formula; space group; method; remark; result
Ni₂Fe₂Mn; No. 123; PBEsol; doubtful: it relaxed to a cell whose proportions differ from the given one's by over 8%; "cell volume V 105.9 Å³; number of formula units Z 2"
Al₂GeSiO₇; No. 8; MACE-MPA-0 (machine-learned potential); -; "unit-cell volume (Z = 2) 237.1 Å³; volume per atom 10.78 Å³"
MgLi₂Br₄; No. 65; r2SCAN; -; "unit cell volume 331.9 Å³; number of formula units Z 2"
BeSnPBi; Cc; r2SCAN; -; "unit cell volume (16 atoms) 395.7 Å³; volume per atom 24.73 Å³"
GeSi₅C₆; No. 146; PBEsol; -; cell volume (hexagonal axes, 36 atoms) 381.1 Å³
NbTa₂LaN₆; No. 19; r2SCAN; -; "volume of the conventional unit cell 1041 Å³; number of atoms in the cell 80"
CdRuSr₂O₆; No. 12; PBEsol; -; "unit cell volume 264.7 Å³; number of atoms in the cell 20"
SeS₂; No. 1; r2SCAN+rVV10; -; volume of the conventional unit cell (Z = 2) 163.8 Å³
Sn₂IrRhBa; No. 22; PET-MAD-S 1.6 (machine-learned potential); -; unit cell volume (Z = 4) 482.2 Å³
IrTeO₆; No. 148; r2SCAN; -; "volume of the conventional unit cell (hexagonal axes) 271.0 Å³; number of formula units Z 3"
MoW₂Ta; No. 44; HSEsol; -; volume of the conventional unit cell (8 atoms) 126.8 Å³
Ni3Ag5Au4In4; P-43m; r2SCAN; -; "unit cell volume 270.3 Å³; number of formula units Z 1"
Ti₂Zr₂N₃; No. 12; MACE-MPA-0 (machine-learned potential); -; "cell volume 175.1 Å³; number of atoms in the cell 14; volume per atom 12.50 Å³"
SnZn₄GeSi₂N₈; No. 1; PBE; -; "unit cell volume 186.4 Å³; number of formula units Z 1"
GaRu₂Ti₃; No. 123; HSE06; -; "unit-cell volume 87.68 Å³; number of formula units Z 1"
CaInAlTe4; P4/nbm; PBEsol; -; cell volume V (Z = 2) 447.6 Å³